Calculated properties

r²SCAN gives CrWAsO (P4/nmm, tetragonal) a calculated E$_g$^SOC of 0.00 eV.